Computed values

trigonal Sc15Mg6B18F2 (P31m) by DFT-r2SCAN => unit cell volume (Z = 1) 565.0 Å³
tetragonal AgAlO2 (I-42d) by DFT (LDA) => unit cell volume (Z = 4) 193.2 Å³, volume per atom 12.08 Å³
AgSc2O2(PO4) (P42/mcm) by r²SCAN+rVV10 => unit-cell volume 237.8 Å³, number of formula units Z 2
Sn2(CN2)3 (R-3c) by DFT-r2SCAN => volume of the unit cell (hexagonal axes, Z = 6) 1049 Å³